Formula & Symmetry & System & Method & Remark & Result \\
\hline
Y3Pt4In4 & Immm, #71 & - & r2SCAN & - & C11 127 GPa; C12 98.7 GPa; C13 101 GPa; C22 148 GPa; C23 92.7 GPa; C33 146 GPa \\
In2PbGeTe2 & Cm, #8 & - & r2SCAN+D3(BJ) & - & cell volume per atom 34.5 Å³ per atom \\
ScRuPdIn & F-43m & - & r2SCAN & - & shear modulus μ 65.3 GPa; Young's modulus E 172 GPa; transverse contraction ratio 0.31; density 9.12 g/cm³; bulk modulus of elasticity 153 GPa; universal anisotropy index A^U 0.46 \\
MgPd5 & Cmmm, #65 & pressure: 3 GPa & r2SCAN & - & lowest zone-center optical phonon frequency (negative if imaginary) 120.5 1/cm \\
Ni2In-type Zr2Al & - & - & r2SCAN & - & ε2^inter(0.5 eV) 24; ε2^inter(0.75 eV) 22; ε2^inter(1 eV) 26; ε2^inter(1.25 eV) 26; ε2^inter(1.5 eV) 23; ε2^inter(2 eV) 22 \\
AgMgInSe3 & Cm & holes & HSE06 + spin-orbit coupling & - & Seebeck coefficient α for a doping density of 1e+18/cm³ at 900 K 677 uV/K; Seebeck coefficient α for a doping density of 1e+19/cm³ at 900 K 483 uV/K; Seebeck coefficient α for a doping density of 1e+20/cm³ at 900 K 285 uV/K; Seebeck coefficient α for a doping density of 1e+21/cm³ at 900 K 99 uV/K \\
KIn3Cr2O8(OH)6 & R-3m & - & r2SCAN & - & mh* (ab plane) 0.84 m_0; hole effective mass along c 24 m_0 \\
LaMoO4 & I4_1/a, #88 & - & r2SCAN+U & elastically unstable & density 5.81 g/cm³ \\
SrCaYRuO6 & Pc, #7 & temp. 600 K & r2SCAN & - & phonon thermal conductivity (κph) 1.7 W/mK; isotopically pure lattice thermal conductivity 1.7 W/mK; polycrystalline lattice thermal conductivity (100 nm grain size) 1.5 W/mK; phonon thermal diffusivity Dph 0.57 mm²/s; volumetric specific heat at constant volume 2.95 MJ/(m³ K); heat-capacity-weighted anharmonic phonon linewidth as a percentage of frequency 6.4 \\
germanium-tellurium-selenium glass (6 at.% Ge, 37 at.% Te and 57 at.% Se) & - & - & r2SCAN+rVV10 & a learned potential made the glass & density 4.94 g/cm³ \\
Ca4ScS5 & I4/mmm, #139 & - & r2SCAN & - & mean Bader charge on calcium atoms 1.49 e; mean Bader charge on scandium atoms 1.71 e; mean Bader charge on sulfur atoms -1.53 e \\
cubic AlSb (111)B with a hexagonal Al5C3N (0001) overlayer & - & - & r2SCAN+rVV10 & - & interface separation energy 0.943 J/m²; shortest nearest-neighbor distance across the interface 2.10 Å; interfacial dipole shift -1.95 eV \\